Si(PO4)(OH) in #15, mobile holes (h⁺); r²SCAN+SOC; S at carrier concentration 1e+18 cm⁻³ and T = 600 K: 753 μV K⁻¹; S at carrier concentration 1e+19 cm⁻³ and T = 600 K: 555 μV K⁻¹; S at carrier concentration 1e+20 cm⁻³ and T = 600 K: 358 μV K⁻¹; S at carrier concentration 1e+21 cm⁻³ and T = 600 K: 171 μV K⁻¹
Y2IrGe in #11; r²SCAN; K_0: 96 GPa
CaIr2Ge2 in #139, platinum-for-iridium substitution, 1-in-10 replacement; optB88-vdW; density of states within about 0.4 eV of the Fermi energy: 0.300 states/eV per atom
1L GaTe on a Rh (110) electrode; r²SCAN+rVV10 (remark: the sheet didn't stay whole); work of separation without relaxation: 2.05 J m-2; vertical separation d_z at the interface: 2.01 angstrom; WF of the contact: 4.54 eV
CaNbRu in P4/nmm; r²SCAN; ΔH_f: -0.10 eV/atom
TlMnInF6 in #163; r²SCAN+U shifted to the HSE06 gap; refractive index at 589 nm (E ⊥ c): 1.56; index of refraction along c at a wavelength of 589 nm: 1.55
Cu2AlBSe4 in #82; r²SCAN; cell volume per atom: 19.2 Å3/atom
PbAlIO6 in #149, T = 300 K; r²SCAN; ω at 50% κ_ph accumulation (100 nm grains): 106 1/cm; ω at 90% κ_ph accumulation (100 nm grains): 353 1/cm